First-principles data

AlRhPdZn (space group Imm2) by r²SCAN → unit cell volume 108.6 Å³, number of atoms in the cell 8
WAl (space group Fd-3m, No. 227) by GGA-PBEsol → unit cell volume 239.3 Å³, number of formula units Z 8, volume per atom 14.96 Å³
LiLaCdP2 (space group Pmmm, No. 47) by GGA-PBEsol → volume of the conventional unit cell 95.80 Å³, number of formula units Z 1
SiSbTe2S (space group P1, No. 1) by rev-vdW-DF2 → unit cell volume 295.2 Å³, number of atoms in the cell 10, volume per atom 29.52 Å³
AgInGa4Te4Se4 (space group P-42m) by optB88-vdW → conventional cell volume 407.4 Å³, number of atoms in the cell 14
niobium oxide dichloride (space group C2/m, No. 12) by GGA-PBE → cell volume (16 atoms) 385.8 Å³
Ti4VBi2 (space group I4/mcm, No. 140) by r²SCAN → cell volume V 574.3 Å³, number of atoms in the cell 28
CuPt-ordered Ga2PAs (space group R3m, No. 160) by GGA-PBE → unit cell volume (hexagonal axes) 267.0 Å³, number of formula units Z 3, volume per atom 22.25 Å³
Co3SiAl2 (space group P4/mmm) by HSE06 → unit cell volume 66.36 Å³, number of atoms in the cell 6
CsCl-type CoBe by r²SCAN → volume of the conventional unit cell (Z = 1) 17.04 Å³
Li2SnTe3 (space group Imm2, No. 44) by SCAN0 → volume of the unit cell 385.1 Å³, number of formula units Z 2, volume per atom 32.09 Å³
NaLi2GdBi2 (space group P-3m1, No. 164) by r²SCAN → unit-cell volume 147.0 Å³, number of formula units Z 1
Ga6P5As (space group P3m1, No. 156) by GGA-PBEsol → volume of the conventional unit cell (Z = 1) 246.1 Å³
Sc2AlSb3 (space group P-6m2) by GGA-PBEsol → volume of the unit cell (Z = 1) 146.1 Å³
Ta2MnFeIr2Zn2 (space group P-4m2) by r²SCAN → conventional cell volume (8 atoms) 116.5 Å³
Hf3Pd4Sb4 (space group I-42m) by r²SCAN → cell volume (Z = 2) 497.9 Å³
Y2Ag3 (space group I4/mmm) by r²SCAN → unit cell volume (10 atoms) 223.3 Å³, volume per atom 22.33 Å³
BaSi6N8 (space group Imm2, No. 44) by r²SCAN+rVV10 → conventional cell volume (30 atoms) 357.6 Å³
MgLaIrGe2 (space group C2) by MACE-MPA-0 (machine-learned potential) → unit cell volume 604.7 Å³, number of formula units Z 6
SrPbSnF6 (space group Cmcm, No. 63) by r²SCAN+rVV10 → volume of the unit cell 622.1 Å³, number of atoms in the cell 36
Hf2MoSi2 (space group P4/mbm, No. 127) by OFR2 → unit cell volume (Z = 2) 163.6 Å³
TiS2 (space group P-3m1) by PBE+D3(BJ) → cell volume (Z = 1) 53.78 Å³
barium amide (space group I41/amd, No. 141) by r²SCAN → unit-cell volume (Z = 4) 405.4 Å³
scandium tantalate (space group C2/m, No. 12) by GGA-PBEsol → cell volume (24 atoms) 325.7 Å³
ScIr2Cd (space group Fm-3m, No. 225) by MS2 → unit cell volume 259.7 Å³, number of formula units Z 4, volume per atom 16.23 Å³
Cs2AuI (space group R-3m, No. 166) by HSE06 → conventional cell volume (hexagonal axes, Z = 3) 658.2 Å³
U2NiZnSn2 (space group P-6m2, No. 187) by SevenNet-l3i5 (machine-learned potential) → volume of the unit cell (Z = 1) 120.9 Å³, volume per atom 20.15 Å³
TaSiCl8 (space group Pm, No. 6) by r²SCAN+rVV10 → cell volume 534.8 Å³, number of atoms in the cell 20
Mg2Cu2PAs (space group P-6m2, No. 187) by rSCAN → unit-cell volume 97.59 Å³, number of atoms in the cell 6
ZnSe2 (space group Fm-3m) by rSCAN → volume of the unit cell 256.0 Å³, number of atoms in the cell 12
LiAgMgSiSe3Te (space group P1, No. 1) by GGA-PBEsol → unit cell volume 201.1 Å³, number of atoms in the cell 8
ScMg3Ag (space group C2/m) by r²SCAN → unit cell volume (Z = 4) 426.0 Å³